DFT results

cubic Cl6Cs2ErNa (Fm-3m, cubic) was studied in GW (G0W0@r²SCAN) (remark: 4f levels left out), where its calculated minimum vertical gap between the valence and conduction bands equals 8.67 eV, its VBM quasiparticle weight Z equals 0.81 and its quasiparticle residue at the bottom of the conduction band equals 0.87.

Hole transport in trigonal Cd3STe2 (P3m1, trigonal) was studied in HSE06 + SOC, where its peak thermoelectric power factor per relaxation time at 600 K for a thermopower magnitude of 100 μV/K or more equals 7.4 ×10¹⁰ W/(m K² s) and its peak thermoelectric power factor per relaxation time at 900 K for a thermopower magnitude of 100 μV/K or more equals 12 ×10¹⁰ W/(m K² s).